DFT results

| crystal | symmetry | case | theory | result |
|---|---|---|---|---|
| Ca₂Mg₁₅In₂ | R3̄m | - | r²SCAN | ε2^inter(0.5 eV) 134; ε2^inter(0.75 eV) 81; ε2^inter(1 eV) 65; ε2^inter(1.25 eV) 58; ε2^inter(1.5 eV) 44; ε2^inter(2 eV) 18 |
| NpAsTe | P4/nmm | uniaxial strain ε = +3% along [001] | GGA-PBEsol | cell volume per atom 24.1 A^3/atom |